{"formula": "monoclinic Rb2SrCu3F12", "sg": "C2/m", "xc": "r2SCAN meta-GGA", "magnetic moment per atom [μB per atom]": 0.08}
{"formula": "orthorhombic FeIr2Co", "sg": "Pmmn", "xc": "MS-B86bl", "magnetic moment per atom [μB per atom]": 0.85}
{"formula": "cubic sodium hexafluoroscandate (Na3ScF6)", "sg": "Ia-3", "xc": "HSE06 hybrid DFT", "magnetic moment per atom [μB per atom]": 0.00}
{"formula": "triclinic Cu3Zn2O5", "sg": "P-1", "xc": "r2SCAN meta-GGA", "magnetic moment per atom [μB per atom]": 0.00}